Zr$_{4}$CuSe$_{4}$S$_{4}$ (F-43m) by SevenNet-l3i5 (machine-learned potential) -> conventional cell volume (Z = 4) 1195 Å³